With r²SCAN, we obtain for UNSe [P4/nmm] a volume of the unit cell (Z = 2) of 104.3 Å³ and a volume per atom of 17.38 Å³.
With DFT-LDA, we obtain for β-cobalt aluminide a unit cell volume of 21.96 Å³ and a number of atoms in the cell of 2.
With PET-OMat-S (machine-learned potential), we obtain for VPt4 [C2/m] a conventional cell volume of 150.5 Å³, a number of atoms in the cell of 10 and a volume per atom of 15.05 Å³.
Calculations on Li5CuTe3 [Imm2] with r²SCAN yield a cell volume of 394.7 Å³ and a number of formula units Z of 2.
With GGA-PBEsol, we obtain for Fe8Pt [I4/mmm] a unit cell volume of 210.0 Å³ and a number of formula units Z of 2.
Calculations on Ca3Cd4 [Immm] with r²SCAN yield a unit cell volume of 392.7 Å³ and a number of formula units Z of 2.
Calculations on antifluorite disodium sulfide with MACE-MPA-0+D3(BJ) (machine-learned potential) yield a cell volume (Z = 4) of 270.4 Å³.
Calculations on Y2Pt2Sn [P4/mbm] with MACE-MPA-0 (machine-learned potential) yield a unit cell volume of 224.3 Å³, a number of formula units Z of 2 and a volume per atom of 22.43 Å³.
Calculations on PbI2 [Fm-3m] with GGA-PBE yield a cell volume V of 505.6 Å³ and a number of formula units Z of 4.
Calculations on CaZnTe2 [R-3m] with GGA-PBEsol yield a cell volume V (hexagonal axes, Z = 3) of 322.8 Å³.
Calculations on barium amide [C2/m] with r²SCAN yield a conventional cell volume (Z = 2) of 184.2 Å³.
With SevenNet-l3i5 (machine-learned potential), we obtain for hcp potassium metal [P63/mmc] a unit cell volume (2 atoms) of 150.0 Å³ and a volume per atom of 75.00 Å³.
Calculations on GdSiCl [P-3m1] with r²SCAN+rVV10 yield a volume of the conventional unit cell (Z = 2) of 138.7 Å³.
Calculations on Sc2InN [R-3m] with SevenNet-0 (machine-learned potential) yield a cell volume V (hexagonal axes) of 207.9 Å³, a number of formula units Z of 3 and a volume per atom of 17.33 Å³.
With r²SCAN, we obtain for LiTi3Nb(PO4)6 [R3] a unit cell volume (hexagonal axes, 105 atoms) of 1373 Å³.
With r²SCAN, we obtain for Ca2ZrSi4O12 [P21/m] a cell volume V of 511.9 Å³ and a number of formula units Z of 2.
Calculations on Au2In4Sn [I4mm] with PET-OMAD-S (machine-learned potential) yield a unit cell volume of 317.8 Å³ and a number of formula units Z of 2.
Calculations on LiNaSO4 [I-4] with PBEsol+D3(BJ) yield a cell volume (14 atoms) of 184.5 Å³.
With TM, we obtain for MgHfIrIn [F-43m] a unit cell volume of 278.7 Å³, a number of atoms in the cell of 16 and a volume per atom of 17.42 Å³.
Calculations on CoNi3S4 [P-43m] with r²SCAN+rVV10 yield a cell volume V (Z = 1) of 128.7 Å³.
With GGA-PBEsol, we obtain for Hg3Zn2S5 [R3m] a unit-cell volume (hexagonal axes) of 686.4 Å³, a number of atoms in the cell of 30 and a volume per atom of 22.88 Å³.
Calculations on Hf3Cr3AsP2 [P-62m] with r²SCAN+rVV10 yield a cell volume V of 130.1 Å³ and a number of atoms in the cell of 9.
Calculations on TaNbWMo [P4/nmm] with r²SCAN yield a unit-cell volume (8 atoms) of 133.8 Å³ and a volume per atom of 16.72 Å³.
Calculations on KAuI6 [P-1] with r²SCAN+rVV10 yield a cell volume of 324.5 Å³ and a number of formula units Z of 1.
Calculations on Au14GeSb [Amm2] with r²SCAN yield a unit cell volume of 577.6 Å³, a number of formula units Z of 2 and a volume per atom of 18.05 Å³.
Calculations on BeCu2GeTe4 [I-42m] with HSE yield a cell volume V of 412.0 Å³, a number of formula units Z of 2 and a volume per atom of 25.75 Å³.
With MACE-MPA-0 (machine-learned potential), we obtain for Ba3In2O3Te3 [Imm2] a cell volume V of 666.0 Å³ and a number of formula units Z of 2.
Calculations on InAlS2 [P3m1] with vdW-DF-cx yield a cell volume V (4 atoms) of 104.0 Å³ and a volume per atom of 26.01 Å³.
With r²SCAN, we obtain for Sc4Ir2Cu3 [P-3m1] a conventional cell volume (Z = 1) of 147.2 Å³.
Calculations on K3Ba3AsP2 [P-62m] with r²SCAN+rVV10 yield a cell volume (Z = 1) of 296.6 Å³ and a volume per atom of 32.95 Å³.
Calculations on Ag2GeS2Se [Cmc21] with r²SCAN+D3(BJ) yield a unit cell volume of 554.0 Å³ and a number of atoms in the cell of 24.
Calculations on Co2NiGa [P4/mmm] with HSEsol yield a unit cell volume of 46.40 Å³, a number of formula units Z of 1 and a volume per atom of 11.60 Å³.